Q: What does r²SCAN give for hexagonal Zr2PTe (P63/mmc, No. 194)?
A: The DOS(EF) is 0.38 per eV per atom.

Task: estimate the HSE result for CeHBr2 (R3m).
Answer: calculated band-gap energy 4.17 eV

Task: estimate the r²SCAN + spin-orbit coupling result for tetragonal Ni9Co2Fe (P4/mmm, No. 123).
Answer: spin-only magnetisation 1.25 T

Task: estimate the v2-sregTM result for cubic ZnCuIrRu (F-43m, No. 216) (on the lattice of FeIrCuZn) (remark: doubtful: the average over energy may be far from the value at the Fermi level itself, and can even change the other way).
Answer: electronic DOS in a window of about ±0.2 eV centered on the Fermi energy 0.824 states/eV per atom

Q: What does r²SCAN+U give for triclinic CoNa4O4 (P-1, No. 2)?
A: The magnetic moment is 0.00 μ_B/atom.

Task: estimate the r²SCAN+DMFT at 600 K with a fixed double counting, paramagnetic result for trigonal AlCrV (P3m1, No. 156) (double counting: fixed, bands: r2scan, kelvin: 600).
Answer: charge gap of the paramagnetic DMFT solution 0.0 eV, DMFT local moment m_loc on long timescales 2.01 Bohr magnetons and DMFT local moment μ_loc (instantaneous) 2.75 Bohr magnetons

Task: estimate the r²SCAN + spin-orbit coupling result for monoclinic Zn3TeSe2 (Cc, No. 9).
Answer: intrinsic S(900 K) along the σ_max axis -539 μV/K, thermoelectric power of the undoped crystal along its second-best conducting axis at 900 K -648 μV/K and intrinsic S at T = 900 K along the principal axis with the smallest σ -669 μV/K

Q: What does PET-OMAD-S (machine-learned potential) give for hexagonal ZnHf4GeC2 (P-6m2, No. 187)?
A: The E_form is -0.75 eV per atom.

Task: estimate the r²SCAN with HSE06 band edges result for aluminum in an interstitial position in rutile titania (P42/mnm, No. 136) (remark: further charges may be stable).
Answer: zero-phonon line (ZPL) for hole capture at q = +2 3.21 eV, relaxation energy E_rel (hole capture, initial charge +2) 0.69 eV, mean phonon energy ħω for hole capture at q = +2 81 meV, HR factor S, lower limit (h⁺ capture, charge state +2) 8.4, classical hole capture barrier (q = +2) 2.32 eV and peak emission energy Eem for hole capture at charge +2 (if radiative) 2.53 eV

Task: estimate the r²SCAN result for Y2AlF9 (P-3m1) (remark: without LO-TO splitting).
Answer: highest Γ-point phonon frequency 659 cm-1

Q: What does r²SCAN give for tetragonal Ir9Ta2Hf (P4/mmm, No. 123)?
A: The Hf 5d partial density of states at the Fermi level per eV per Hf atom is 0.12, the Ta 5d partial density of states at the Fermi level per eV per Ta atom is 0.15 and the Ir 5d partial density of states at the Fermi level per eV per Ir atom is 0.41.

Q: What does HSE give for tetragonal sulphur difluoride (P42/mnm, No. 136)?
A: The calculated band-gap energy is 2.47 eV.